First-principles data

Cr3Si-type triniobium aluminide was studied in hybrid DFT (HSE06), where its spin contribution to the Nb magnetic moment equals 0.00 Bohr magnetons.